Simulation summary

Ba2Ca(PO4)2 (space group No. 12)
functional: r²SCAN shifted to the HSE06 gap
absorption threshold for vertical transitions at α = 1 μm⁻¹: 6.14 eV
calculated absorption edge offset above E_g: 0.59 eV
absorption threshold for vertical transitions at α = 10 μm⁻¹: 7.88 eV
589 nm absorption coefficient due to k-conserving transitions: 0.00 per μm
photovoltaic efficiency limit of a 0.5 μm film from direct optical transitions: 0.0 %

Y2HfCo (space group No. 62)
functional: r²SCAN
Y-4d N(E_F) per eV per Y atom: 0.84
Hf-5d N(E_F) per eV per Hf atom: 1.27
Co-3d N(E_F) per eV per Co atom: 0.59

MgHgZnF6 (space group No. 163)
functional: r²SCAN
mean Bader basin volume V_Bader of Mg: 4.4 Å3
mean Bader basin volume V_Bader of Hg: 18.3 Å3
mean Bader basin volume V_Bader of Zn: 8.5 Å3
mean Bader basin volume V_Bader of F: 14.2 Å3

TiCo7 (space group No. 225), j: 0.1, double counting: fixed, bands: pbesol, kelvin: 600
functional: PBEsol+DMFT at 600 K with J = 0.1 eV and a fixed double counting
proportion of states on the magnetic ions at the poorer edge of the DMFT band gap, defined as 0 if the gap is absent or set by a broad band: 0.00 %